Within DFT (r2SCAN), trigonal Y3PtAg2 (P-3m1, #164) is found to have a N(EF) including spin-orbit coupling of 0.47 per eV per atom.

the In0.875Al0.125As0.1875Sb0.8125/InxAl1−xSb (x = 0.75) interface, coherently strained to (110)-oriented In0.9375Ga0.0625Sb was studied in HSE06 + spin-orbit coupling (remark: a layer has next to no gap), where its conduction band offset (second layer relative to the first layer) equals 0.404 eV, its valence band offset (first layer relative to the second layer) equals -0.005 eV, its computed band gap of the first layer equals -0.008 eV and its computed band gap of the second layer equals 0.391 eV.

Within r²SCAN+rVV10, Sr2Ca2Bi2O (I4/mmm) is found to have a volume per atom of 28 A^3/atom.

Within HSE06 + spin-orbit coupling, the AlxGa1−xAs (x = 0.6875)/AlAs interface, coherently strained to (001)-oriented GaAs is found to have a conduction band offset (second layer relative to the first layer) of -0.172 eV, a valence band offset (first layer relative to the second layer) of 0.189 eV, a computed band gap of the first layer of 1.954 eV and a computed band gap of the second layer of 1.971 eV.

Within DFT (r2SCAN), rhombohedral Sn3Ge2SiN8 (R3m, #160) (at p = 6 GPa) is found to have a ΔV/V0 of -2.514 %.

Within r²SCAN+rVV10, ScPS4 (P-1) (at 600 K) is found to have a phonon frequency at 50% of cumulative κ_lat (grain size 100 nm) of 50 cm-1 and a phonon frequency at 90% of cumulative κ_lat (grain size 100 nm) of 150 cm-1.

the monoclinic Pb8PdSn7Te16(20-1) surface (Cm, #8) was studied in DFT (r2SCAN), where its E_surf equals 0.2 J/m2.

Within SG4, Ba2IrO4 (I4/mmm) (+1% biaxial strain in the (110) plane) is found to have an electronic density of states near the Fermi level (within about 0.2 eV) of 0.529 states/eV per atom, an elastic strain energy of 1.692 meV/atom and a ⟨σ∥⟩ (tension positive) of 1.966 GPa.

Within r²SCAN+rVV10 with HSE06 band edges, a Mg3P2 (100)/Cu2CdGeSe4 (001) junction is found to have a valence band offset (film relative to the substrate) of -1.45 eV and a conduction band offset (film relative to the substrate) of -0.0432 eV.

Within r²SCAN+rVV10, cubic Cs2Pb2O3 (I213, #199) (evaluated at temperature T = 300 K) is found to have a median free path ℓ of the phonons that carry heat of 28 nm, a median phonon group velocity (heat-carrying modes) of 1.3 km/s and a median lifetime of heat-carrying phonons of 19 ps.

hexagonal Cu3Al (P63/mmc, #194) was studied in DFT (r2SCAN), where its volume-normalized absorption cross section of a small nanosphere in water (400–700 nm) equals 28 μm²/μm³ and its volume-normalized absorption cross section of a small nanosphere in water (700–1350 nm) equals 1.3 μm²/μm³.

monoclinic Ca3AuZn (C2/m, #12) was studied in DFT (r2SCAN), where its Re(ε) at 633 nm equals -10 and its Im(ε) at 633 nm equals 7.4.